We ran r2SCAN+U+rVV10 on Cs2InTiI6 [C2/m] and found that its volume per atom is 43.7 Å³/atom.